Simulation summary

Cu$_{3}$NiBr$_{8}$ (#12)
functional: r²SCAN+U+rVV10
hole density of states mass: 3.9 m_e
effective density of valence states at 300 K: 1.9e+20 per cm³
distance to the next valence band of its spin: 0.07 eV

cuprous hydride (CuH) (#186)
functional: DFT-r2SCAN
electron density of states mass: 1.1 m_e
effective density of conduction states at 300 K: 2.9e+19 per cm³
hole mass: 0.51 m_e
hole density of states mass: 1.8 m_e
effective density of valence states at 300 K: 5.9e+19 per cm³
distance to the next valence band: 1.66 eV

Au$_{2}$MgSiS$_{3}$Se (#8)
functional: DFT-PBEsol
longitudinal speed of sound in a polycrystal: 3.565 km/s
transverse speed of sound in a polycrystal: 1.695 km/s
elastic Debye temperature: 205.0 K

LaZn$_{2}$Ga (#38)
functional: DFT-r2SCAN
energy of formation: -0.5 eV per atom